Crystal & Space group & Method & Result \\
\hline
SnGe9 & R3m & PBEsol & unit cell volume (hexagonal axes) 720.5 Å³; number of formula units Z 3; volume per atom 24.02 Å³ \\
La$_4$Si$_3$ & I4/mmm & r²SCAN & unit cell volume 468.6 Å³; number of formula units Z 2 \\
Li$_2$CdSiO$_4$ & I-42m & r²SCAN & unit cell volume 171.5 Å³; number of formula units Z 2; volume per atom 10.72 Å³ \\
HfMoSi$_2$C$_4$ & P3m1 & PBE & unit cell volume (8 atoms) 99.90 Å³ \\
orthorhombic Pb$_2$AcNaSe$_2$S$_2$ & Imm2, #44 & MACE-MPA-0 (machine-learned potential) & unit cell volume 458.0 Å³; number of formula units Z 2 \\
Gd3Fe2AlGe2 & Cmcm & PBE+U & unit cell volume (32 atoms) 660.2 Å³; volume per atom 20.63 Å³ \\
KNa2CuGe4 & Pmmn & PBE & unit cell volume (Z = 2) 405.8 Å³ \\
YMn3O5 & P3m1 & r²SCAN & unit cell volume (Z = 3) 345.9 Å³ \\
Na$_2$GeBr$_3$Cl & Amm2 & HISS & unit cell volume (Z = 2) 407.9 Å³; volume per atom 29.13 Å³ \\
TaNbN$_2$ & P321 & PBE & unit cell volume 139.9 Å³; number of atoms in the cell 12 \\
K$_4$ZnGa$_{12}$P$_{10}$ & I-43m & r²SCAN & unit cell volume 1111 Å³; number of formula units Z 2 \\
VMnAl2 & F-43m & PET-OMat-S (machine-learned potential) & unit cell volume (16 atoms) 208.3 Å³; volume per atom 13.02 Å³ \\